First-principles data

Q: What does G0W0@r2SCAN give for CdTi (P4/nmm)?
A: The hot-electron lifetime at 2 eV (G0W0) is 5.0 fs, the inelastic mean free path of electrons at 2 eV from one-shot GW is 1.2 nm, the inelastic mean free path of electrons at 5 eV from one-shot GW is 0.8 nm, the hot-hole lifetime at 2 eV (G0W0) is 3.5 fs and the hot-hole inelastic mean free path λh at 2 eV from one-shot GW is 1.5 nm.

Task: estimate the G0W0@r2SCAN result for Cu5Te4 (Pmm2) (start: r²SCAN).
Answer: hot-electron lifetime at 2 eV (G0W0) 17.0 fs, inelastic mean free path of electrons at 2 eV from one-shot GW 6.8 nm, hot-hole lifetime at 2 eV (G0W0) 4.3 fs, hot-hole inelastic mean free path λh at 2 eV from one-shot GW 0.7 nm and inelastic mean free path of electrons at 5 eV from one-shot GW 1.0 nm

Q: What does G0W0@r2SCAN give for Nb2SbS2 (P21/m)?
A: The hot-electron lifetime at 2 eV (G0W0) is 5.4 fs, the inelastic mean free path of electrons at 2 eV from one-shot GW is 1.4 nm, the inelastic mean free path of electrons at 5 eV from one-shot GW is 0.5 nm, the hot-hole lifetime at 2 eV (G0W0) is 5.2 fs and the hot-hole inelastic mean free path λh at 2 eV from one-shot GW is 1.4 nm.

Q: What does G0W0@r2SCAN give for Sr2Nb5O9 (P4/mmm) (start: r²SCAN)?
A: The hot-electron lifetime at 2 eV (G0W0) is 2.5 fs, the inelastic mean free path of electrons at 2 eV from one-shot GW is 0.8 nm, the hot-hole lifetime at 2 eV (G0W0) is 4.6 fs, the hot-hole inelastic mean free path λh at 2 eV from one-shot GW is 1.4 nm and the inelastic mean free path of electrons at 5 eV from one-shot GW is 0.8 nm.

Q: What does G0W0@r2SCAN give for ScPdTe (Pnma) (start: r²SCAN)?
A: The hot-electron lifetime at 2 eV (G0W0) is 2.0 fs, the inelastic mean free path of electrons at 2 eV from one-shot GW is 0.4 nm, the hot-hole lifetime at 2 eV (G0W0) is 9.3 fs, the hot-hole inelastic mean free path λh at 2 eV from one-shot GW is 2.2 nm and the inelastic mean free path of electrons at 5 eV from one-shot GW is 0.4 nm.

Task: estimate the G0W0@r2SCAN result for WC-type ZrTe.
Answer: hot-electron lifetime at 2 eV (G0W0) 7.0 fs, inelastic mean free path of electrons at 2 eV from one-shot GW 3.0 nm, inelastic mean free path of electrons at 5 eV from one-shot GW 1.0 nm, hot-hole lifetime at 2 eV (G0W0) 7.4 fs and hot-hole inelastic mean free path λh at 2 eV from one-shot GW 2.97 nm

Task: estimate the G0W0@r2SCAN result for Be₂Ta₄C₅ (P3̄m1) (start: r²SCAN).
Answer: hot-electron lifetime at 2 eV (G0W0) 10.9 fs, inelastic mean free path of electrons at 2 eV from one-shot GW 5.7 nm, hot-hole lifetime at 2 eV (G0W0) 14.7 fs, hot-hole inelastic mean free path λh at 2 eV from one-shot GW 7.9 nm and inelastic mean free path of electrons at 5 eV from one-shot GW 1.5 nm

Task: estimate the G0W0@r2SCAN result for Mg₂Y (Fd3̄m).
Answer: hot-electron lifetime at 2 eV (G0W0) 3.4 fs, inelastic mean free path of electrons at 2 eV from one-shot GW 1.3 nm, inelastic mean free path of electrons at 5 eV from one-shot GW 0.4 nm, hot-hole lifetime at 2 eV (G0W0) 2.1 fs and hot-hole inelastic mean free path λh at 2 eV from one-shot GW 1.2 nm

Q: What does G0W0@r2SCAN give for NbTiN₂ (P6₃/mmc) (start: r²SCAN)?
A: The hot-electron lifetime at 2 eV (G0W0) is 2.2 fs, the inelastic mean free path of electrons at 2 eV from one-shot GW is 0.6 nm, the hot-hole lifetime at 2 eV (G0W0) is 8.6 fs, the hot-hole inelastic mean free path λh at 2 eV from one-shot GW is 3.5 nm and the inelastic mean free path of electrons at 5 eV from one-shot GW is 0.3 nm.